First-principles data

Calculations on Al2 Br1 I1 in C2/m with r2SCAN+D3(BJ) yield a volume of the conventional unit cell of 573.9 Å³, a number of formula units Z of 4 and a volume per atom of 35.87 Å³.
With BEEF-vdW, we obtain for Au2 Cu1 Ge4 in R3̄m a cell volume V (hexagonal axes) of 419.6 Å³ and a number of atoms in the cell of 21.